1. monoclinic Y4Te3Se4 [C2/m, #12]: r²SCAN with spin–orbit coupling thermopower S (undoped, T = 900 K) -440 μV/K
2. Ag2CO3 [P21/m], electrons: r²SCAN with spin–orbit coupling (remark: The undoped crystal's own electrons and holes change the coefficient by 10 μV/K or more up to 10¹⁹ per cm³ at 900 K, and the second set's often at heavier doping and lower temperature too. Those values hang on the gap, and on giving electrons and holes the same relaxation time. r2SCAN usually makes a gap too narrow. HSE06 gives these bands a gap of 1.87 eV) Seebeck coefficient at 900 K and a carrier concentration of 1e+18 cm⁻³ -262 μV/K, Seebeck coefficient at 900 K and a carrier concentration of 1e+19 cm⁻³ -405 μV/K, Seebeck coefficient at 900 K and a carrier concentration of 1e+20 cm⁻³ -230 μV/K, Seebeck coefficient at 900 K and a carrier concentration of 1e+21 cm⁻³ -76 μV/K
3. hexagonal Ca3RhBi3 [P-6m2, #187]: DFT (r2SCAN) ρ 7.06 g cm⁻³, E_coh 3.42 eV per atom
4. Ti2PtAl3 [Cmmm]: DFT (LDA) near-Fermi-level density of states (DOS, window half-width ≈ 0.2 eV) 0.702 states/eV per atom
5. triclinic C9H14Br2O2 [P-1, #2]: r²SCAN+rVV10 average Bader volume of C 7.6 Å^3, average Bader volume of H 6.6 Å^3, average Bader volume of O 13.5 Å^3, average Bader volume of Br 35.2 Å^3
6. KNa2VF6 [P21/c]: r²SCAN+U formation energy per atom -3.12 eV per atom
7. LaPt3Au2 [P6/mmm]: DFT (r2SCAN) La 5d projected DOS at the Fermi level (states/eV per La atom) 0.39, La 4f projected DOS at the Fermi level (states/eV per La atom) 0.050, Pt 5d projected DOS at the Fermi level (states/eV per Pt atom) 0.43, Au 5d projected DOS at the Fermi level (states/eV per Au atom) 0.083
8. cubic MgSc2Te4 [Fd-3m, #227]: r²SCAN+rVV10 bulk modulus B 49 GPa
9. monoclinic NpZrN2Te [P21/m, #11]: DFT (r2SCAN) formation energy per atom -1.66 eV per atom
10. F-43m BAs(110) on I-42d CuGaTe2(110): r²SCAN+rVV10 ideal work of separation 0.852 J/m^2, closest atomic contact across the interface 1.98 Å, interface dipole barrier 0.738 eV
11. AgZnF5 [P-1]: DFT (r2SCAN) maximum polar-mode LO frequency ω_LO 611 cm^-1
12. trigonal CoNbTe2 [P3m1, #156]: r²SCAN+rVV10 E_exfol 25.7 meV Å⁻², energy per atom required to isolate a layer from the bulk 89 meV per atom, ΔV_vac across the monolayer 0.57 eV, vertical distance between the top and bottom atoms of a layer 3.68 Å, single-layer strain on separation from the parent crystal 0.2 %
13. rhombohedral MgVO2 [R-3m, #166], temperature: 300: Boltzmann equation in r²SCAN+U (remark: without scattering by spins) average κ_lat (r2SCAN+U, 300 K) 37.2 W m-1 K-1, lattice thermal conductivity along the least conductive direction at 300 K (BTE, r2SCAN+U) 30.71 W m-1 K-1, lattice thermal conductivity anisotropy κ_max/κ_min at 300 K (r2SCAN+U, BTE) 1.32
14. CsCuZrSe3 [Cmcm]: r²SCAN+rVV10 and r²SCAN Frohlich coupling strength for holes 2.19, binding energy of the hole polaron 42 meV, polaron-renormalized hole effective mass 0.74 m_e, average LO phonon energy 20 meV
15. tetragonal Cu2InBS4 [I-4, #82]: DFT (r2SCAN) α_e 0.311, polaronic binding energy of a conduction electron 11 meV, electron polaron mass 0.24 m_e, average LO phonon energy 36 meV
16. cubic LiScPtSn [F-43m, #216], biaxial ε_∥ = +1%, (001) plane: hybrid DFT (HSE06) theoretical E_g (direct) 1.717 eV